Computed values

Compound, Symmetry, Method, Result
BaSrCdF6, "Imm2, no. 44", vdW-DF2, unit-cell volume 312.8 Å³; number of formula units Z 2; volume per atom 17.38 Å³
K2PbSnI6, "P4/mmm, no. 123", PET-OMat-S (machine-learned potential), volume of the unit cell 502.1 Å³; number of formula units Z 1